First-principles data

Sr3CoTaO7 (strontium cobalt tantalum oxide) in No. 42
functional: r²SCAN
Neel temperature: 298 K
mean field temperature: 619 K
Curie Weiss temperature: -509 K
magnon bandwidth: 96 meV
fastest magnon speed: 42 km/s

In2Ga3As3S3 in Pmm2, at 300 K
functional: r²SCAN+rVV10
median free path (heat carriers): 45 nm
median speed (heat carriers): 1.9 km/s
median lifetime (heat carriers): 24 ps

lead zirconate (PbZrO$_{3}$) in Pba2, orthorhombic, electrons as charge carriers
functional: r²SCAN + SOC
highest power factor over relaxation time (300 K): 8.0 ×10¹⁰ W/(m K² s)
highest power factor over relaxation time (600 K): 21 ×10¹⁰ W/(m K² s)
highest power factor over relaxation time (900 K): 34 ×10¹⁰ W/(m K² s)

GdNi$_{2}$Al in Pmma, orthorhombic
functional: r²SCAN
remark: the magnetic order is undecided
largest atomic moment: 7.04 μB
magnetisation: 0.00 T
size of the spin polarisation at Fermi level: 0.00 %
lead of parallel spins over the best other order: -3 meV per magnetic atom

SrRh$_{2}$F$_{11}$ in I4/mcm, tetragonal, (101) surface, outermost layer F, subsurface F, from the bulk band edges
functional: HSE06
surface ionization energy: 8.7 eV

CSi$_{4}$ in Imm2, orthorhombic
functional: PET-OMAD-S (machine-learned potential)
bulk modulus: 111 GPa

yttrium fluoride (YF$_{3}$) in Pm-3m, cubic
functional: r²SCAN + SOC
r2SCAN gap with the coupling: 7.98 eV

Ti$_{6}$VIr$_{5}$ in Cmmm, orthorhombic
functional: r²SCAN
volume: 15 Å³ per atom

Au$_{4}$CoSn$_{2}$S$_{7}$ in C2, monoclinic
functional: rSCAN
remark: not the ground state
largest spin moment on one atom: 2.416 μB

Sn(NO3)4 in P21/c
functional: HSE06
calculated band gap: 5.9 eV

PdP2O6 in Pmna, electrons
functional: r²SCAN + SOC
remark: The electrons are so heavy that they may hop rather than move in bands, which the calculation assumes
Seebeck coefficient at 600 K (doping 1e+18 per cm³): -795 μV/K
Seebeck coefficient at 600 K (doping 1e+19 per cm³): -597 μV/K
Seebeck coefficient at 600 K (doping 1e+20 per cm³): -398 μV/K
Seebeck coefficient at 600 K (doping 1e+21 per cm³): -198 μV/K

NiCu12Au3 in P4/mmm
functional: r²SCAN
formation energy: 0.0 eV per atom

Hf$_{2}$MnRu in P4/mmm, tetragonal
functional: r²SCAN
density: 12.5 g/cm³

Sr$_{3}$Pd$_{2}$As$_{3}$ in Cmcm, orthorhombic
functional: r²SCAN
bulk modulus: 58 GPa

GaSi$_{6}$P in R3m, rhombohedral
functional: HSE06
calculated band gap: 0.6 eV

RhSb2 in P21/c, at 600 K
functional: r²SCAN
lattice thermal conductivity: 7.6 W/(m K)
isotopically pure lattice thermal conductivity: 7.7 W/(m K)
lattice thermal conductivity in 100 nm grains: 5.0 W/(m K)
lattice thermal diffusivity: 4.1 mm²/s
isochoric heat capacity: 1.85 MJ/(m³ K)
heat capacity weighted anharmonic linewidth percent of frequency: 0.80

LaNiAuGe$_{2}$ in P4/nmm, tetragonal
functional: r²SCAN
mean interband ε2 from 800 to 2500 nm: 25

Ti$_{2}$ZrC$_{3}$ in Immm, orthorhombic
functional: HSE06
calculated band gap: 0.0 eV

TaW4Mo in P21/m
functional: r²SCAN
plasma frequency: 6.36 eV
rms Fermi velocity: 8.34 ×10⁵ m/s
resistivity times mean free path: 10.7 ×10⁻¹⁶ Ω m²
lowest plasma frequency: 6.15 eV
highest plasma frequency: 6.47 eV
resistivity times mean free path along best axis: 10.5 ×10⁻¹⁶ Ω m²

AuInS in P21/c
functional: r²SCAN
isochoric specific heat at 298 K: 0.205 J/(g K)

Cd$_{4}$OS$_{3}$ in Pmn2$_{1}$, orthorhombic, electrons as charge carriers
functional: r²SCAN + SOC
highest power factor over relaxation time (300 K): 1.5 ×10¹⁰ W/(m K² s)
highest power factor over relaxation time (600 K): 4.1 ×10¹⁰ W/(m K² s)
highest power factor over relaxation time (900 K): 7.4 ×10¹⁰ W/(m K² s)

BaCaTi$_{2}$O$_{6}$ in Amm2, orthorhombic
functional: r²SCAN
elastic constant (C44): 75.0 GPa
elastic constant (C55): 82.4 GPa
elastic constant (C66): 103 GPa

BaPr2NiO5 in Immm
functional: r²SCAN+U
vibrational free energy (50 K): 48 meV/atom
vibrational free energy (100 K): 45 meV/atom
vibrational free energy (200 K): 31 meV/atom
vibrational free energy (298 K): 8 meV/atom
vibrational free energy (600 K): -102 meV/atom
vibrational free energy (1000 K): -306 meV/atom

strontium yttrium tantalate (Sr$_{2}$YTaO$_{6}$) in I4/m, tetragonal, (001) surface, outermost layer YTaO$_{4}$, subsurface O, from the bulk band edges
functional: r²SCAN
surface electron affinity: 0.9 eV

Sc3Ru3GaGe2 in P-62m
functional: r²SCAN
mean Bader charge (Sc): 1.58 e
mean Bader charge (Ru): -0.91 e
mean Bader charge (Ga): -0.02 e
mean Bader charge (Ge): -1.00 e

La$_{6}$CrSn$_{2}$S$_{14}$ in P1, triclinic
functional: r²SCAN shifted to the HSE06 gap
refractive index at 589 nm (at 28° from a): 2.58
refractive index at 589 nm (at 27° from b): 2.62
refractive index at 589 nm (at 63° from c): 2.69

La$_{3}$Mg$_{2}$Sn$_{4}$ in C2/m, monoclinic
functional: r²SCAN
bulk modulus: 55 GPa

Sc2Ir5GaSi2 in P4/mbm
functional: r²SCAN
quadrupole coupling size (Ga): 2.87 MHz
highest NQR line (Ga): 1.44 MHz
field gradient Vzz (Si): -1.76 ×10²¹ V/m²

Ba$_{7}$Zr(BO$_{3}$)$_{6}$ in R-3, rhombohedral, Nb replacing Zr
functional: r²SCAN with HSE06 band edges
remark: further charges may be stable
relaxation energy (hole capture at charge 0): 1.16 eV
mean phonon energy (hole capture at charge 0): 85 meV
lower bound on the Huang Rhys factor (hole capture at charge 0): 13.7
emission peak if radiative (hole capture at charge 0): 2.07 eV
emission width at 300 K (hole capture at charge 0): 0.77 eV

Ca2GaGeP in P21/m
functional: r²SCAN + SOC
remark: The undoped crystal's own electrons and holes change the coefficient by 10 μV/K or more up to 10¹⁹ per cm³ at 300 K, up to 10¹⁹ at 600 K and up to 10²⁰ at 900 K, and the second set's often at heavier doping and lower temperature too. Those values hang on the gap, and on giving electrons and holes the same relaxation time. r2SCAN usually makes a gap too narrow. HSE06 gives these bands a gap of 0.34 eV
undoped Seebeck coefficient (best conducting, 300 K): 102 μV/K
undoped Seebeck coefficient (best conducting, 600 K): 73 μV/K
undoped Seebeck coefficient (best conducting, 900 K): 63 μV/K
undoped Seebeck coefficient (second, 300 K): -186 μV/K
undoped Seebeck coefficient (second, 600 K): -141 μV/K
undoped Seebeck coefficient (second, 900 K): -114 μV/K

Mn$_{3}$Sb$_{2}$O$_{4}$Br$_{4}$ in Cmce, orthorhombic
functional: r²SCAN+U+rVV10
electrons per atom (filled shells, O 2p): 5.1
band centre from the valence band top (filled shells, O 2p): -4.17 eV
electrons per atom (filled shells, Br 4p): 5.6
band centre from the valence band top (filled shells, Br 4p): -2.54 eV

C$_{31}$H$_{32}$BrN$_{3}$O$_{3}$ in P1, triclinic
functional: r²SCAN+rVV10
electron density of states mass: 11 m_e
effective density of conduction states at 300 K: 9.1e+20 per cm³
distance to the next conduction band: 0.65 eV
hole mass: 4.1 m_e
hole density of states mass: 7.4 m_e
effective density of valence states at 300 K: 5.1e+20 per cm³